Calculated properties

glassy B62C9N29 (mass density 3.236 g cm⁻³)
functional: r2SCAN+rVV10
remark: a learned potential made the glass; the glass is under strong stress
S_vib at room temperature: 0.577 k_B per atom
vibrational zero-point energy: 150 meV atom⁻¹

glassy As28Ge28Se21Te23
functional: r2SCAN+rVV10
remark: a learned potential made the glass
S_vib at room temperature: 4.98 k_B per atom
vibrational zero-point energy: 25.7 meV atom⁻¹

glassy La0.6Al0.21Hf0.19O1.595
functional: r2SCAN+rVV10
remark: a learned potential made the glass
S_vib at room temperature: 2.77 k_B per atom
vibrational zero-point energy: 60.6 meV atom⁻¹

amorphous Al76La16Ti8 oxide
functional: r2SCAN+rVV10
remark: a learned potential made the glass
S_vib at room temperature: 1.85 k_B per atom
vibrational zero-point energy: 83.6 meV atom⁻¹

glassy Si0.56Al0.22B0.22OxNy (N/(N+O) = 0.22)
functional: r2SCAN+rVV10
remark: a learned potential made the glass
S_vib at room temperature: 1.54 k_B per atom
vibrational zero-point energy: 109 meV atom⁻¹

glassy Si0.53B0.22Ca0.18Y0.07OxNy (N/(N+O) = 0.3)
functional: r2SCAN+rVV10
remark: a learned potential made the glass
S_vib at room temperature: 1.71 k_B per atom
vibrational zero-point energy: 102 meV atom⁻¹

melt-quenched amorphous B13Co65Fe15Ta7
functional: DFT (r2SCAN)
remark: a learned potential made the glass
S_vib at room temperature: 3.31 k_B per atom
vibrational zero-point energy: 43.2 meV atom⁻¹

amorphous Sn79Zn21 oxide
functional: r2SCAN+rVV10
remark: a learned potential made the glass
S_vib at room temperature: 2.44 k_B per atom
vibrational zero-point energy: 67.1 meV atom⁻¹

amorphous Al89La11 oxynitride with 43% N
functional: r2SCAN+rVV10
remark: a learned potential made the glass
S_vib at room temperature: 1.70 k_B per atom
vibrational zero-point energy: 88.1 meV atom⁻¹

glassy As39S19Se42
functional: r2SCAN+rVV10
remark: a learned potential made the glass
S_vib at room temperature: 4.75 k_B per atom
vibrational zero-point energy: 29.6 meV atom⁻¹

amorphous Sb28Se62Te10
functional: r2SCAN+rVV10
remark: a learned potential made the glass
S_vib at room temperature: 5.50 k_B per atom
vibrational zero-point energy: 21.4 meV atom⁻¹

amorphous Ti73Al27 oxide
functional: r2SCAN+rVV10
remark: a learned potential made the glass
S_vib at room temperature: 1.91 k_B per atom
vibrational zero-point energy: 79.0 meV atom⁻¹

amorphous Ge30Te50S20
functional: r2SCAN+rVV10
remark: a learned potential made the glass
S_vib at room temperature: 5.11 k_B per atom
vibrational zero-point energy: 26.3 meV atom⁻¹

glassy In0.56Sn0.2Mg0.19Si0.05O1.53
functional: r2SCAN+rVV10
remark: a learned potential made the glass
S_vib at room temperature: 2.44 k_B per atom
vibrational zero-point energy: 66.4 meV atom⁻¹

amorphous Al54Hf32Zr14 oxide
functional: r2SCAN+rVV10
remark: a learned potential made the glass
S_vib at room temperature: 1.98 k_B per atom
vibrational zero-point energy: 79.3 meV atom⁻¹

amorphous Si61Ba39 oxide
functional: r2SCAN+rVV10
remark: a learned potential made the glass
S_vib at room temperature: 2.43 k_B per atom
vibrational zero-point energy: 84.4 meV atom⁻¹

amorphous Ga27Si19Sb8Te46
functional: r2SCAN+rVV10
remark: a learned potential made the glass
S_vib at room temperature: 4.82 k_B per atom
vibrational zero-point energy: 28.4 meV atom⁻¹

amorphous Ge19Te72S9
functional: r2SCAN+rVV10
remark: a learned potential made the glass
S_vib at room temperature: 5.66 k_B per atom
vibrational zero-point energy: 21.6 meV atom⁻¹

melt-quenched amorphous B21Fe62Mo7Si10
functional: DFT (r2SCAN)
remark: a learned potential made the glass
S_vib at room temperature: 2.92 k_B per atom
vibrational zero-point energy: 51.4 meV atom⁻¹

amorphous Ta64Zr20Ti16 oxide
functional: r2SCAN+rVV10
remark: a learned potential made the glass
S_vib at room temperature: 2.35 k_B per atom
vibrational zero-point energy: 71.9 meV atom⁻¹

glassy Hf0.52Si0.28La0.14Ti0.06O1.93
functional: r2SCAN+rVV10
remark: a learned potential made the glass
S_vib at room temperature: 2.27 k_B per atom
vibrational zero-point energy: 76.6 meV atom⁻¹

amorphous Sb14Si10Te61Se15
functional: r2SCAN+rVV10
remark: a learned potential made the glass
S_vib at room temperature: 5.66 k_B per atom
vibrational zero-point energy: 22.2 meV atom⁻¹

glassy Sn0.48Zn0.37Ge0.15O1.63
functional: r2SCAN+rVV10
remark: a learned potential made the glass
S_vib at room temperature: 2.48 k_B per atom
vibrational zero-point energy: 67.2 meV atom⁻¹

glassy Ge20S35Te45
functional: r2SCAN+rVV10
remark: a learned potential made the glass; the alloy has partly unmixed
S_vib at room temperature: 4.86 k_B per atom
vibrational zero-point energy: 30.4 meV atom⁻¹